First-principles data

With r2SCAN, we obtain for FeCoB2 [Pmn2_1] a saturation magnetic polarisation Js of 0.49 T and a spin polarization P at the Fermi energy of -58 %. Calculations on BeV4O9 [P4/n] with HSE06 yield an average altermagnetic spin splitting (HSE06) of 0.049 eV. With r²SCAN+U, we obtain for magnetoplumbite-type SrGa3Cr9O19 a D_calc of 5.37 g cm⁻³ and a decomposition energy ΔEd (compound minus competing phases) of -16 meV/atom. With r²SCAN+rVV10, we obtain for ordered Ba0.25Sr0.5Ca0.25Te [P2/m] an elastic stiffness constant C46 of 10.6 GPa.